Simulation summary

SbN9 in R-3 by r²SCAN+D3(BJ) -> median energy of optical transitions 5.832 eV
trigonal Ga$_{2}$Al$_{2}$P$_{3}$As in #156 by TASK -> median energy of optical transitions 5.801 eV
hexagonal BiF$_{3}$ in #194, P = 10 GPa by LDA -> median energy of optical transitions 7.872 eV
tetragonal SrKSb in #129 by HSE06+BSE -> median energy of optical transitions 2.977 eV
cubic Cs$_{3}$SF in #221, constrained to the Rb$_{3}$SF lattice by DSH (remark: doubtful: the result may have an error that comes from the set-up or the analysis) -> median energy of optical transitions 9.782 eV
orthorhombic Bi$_{2}$BaS$_{4}$ in #63, constrained to the SrBi$_{2}$S$_{4}$ lattice by r2SCAN -> median energy of optical transitions 3.864 eV
triclinic AlCuS$_{2}$ in #1 by HSE06 -> median energy of optical transitions 7.389 eV
monoclinic CdZn$_{3}$Hg$_{2}$Mg$_{2}$S$_{8}$ in #6 by PBEsol -> median energy of optical transitions 5.574 eV
Pb3SeTe2 in I4/mmm by MGGAC -> median energy of optical transitions 2.880 eV
ZnSiO3 in Cmcm by r2SCAN -> median energy of optical transitions 12.52 eV
tetragonal BiYO$_{2}$F$_{2}$ in #115 by TM -> median energy of optical transitions 6.833 eV
Sb4O7 in P-1 by HSE06 -> median energy of optical transitions 7.687 eV
monoclinic Ga$_{5}$BAs$_{6}$ in #6 by PBEsol0 -> median energy of optical transitions 5.588 eV
tetragonal MgC$_{2}$ in #136, +1.6% equibiaxial strain in (001) by PBEsol -> median energy of optical transitions 6.402 eV, strain energy 4.107 meV/atom, average of the two in-plane principal stresses (tension taken as positive) 3.357 GPa
fcc Ar by r²SCAN+D3(BJ) -> median energy of optical transitions 15.97 eV
monoclinic HgCN$_{2}$ in #14, -0.5% equibiaxial strain in (001) by r²SCAN+rVV10 -> median energy of optical transitions 6.603 eV